First-principles data

With GGA-PBEsol, we obtain for In2AsSb in P-4m2, tetragonal a unit cell volume of 124.3 Å³, a number of formula units Z of 1 and a volume per atom of 31.09 Å³.

Calculations on WVCN in P3m1, trigonal with GGA-PBEsol yield a volume of the unit cell of 37.73 Å³, a number of formula units Z of 1 and a volume per atom of 9.432 Å³.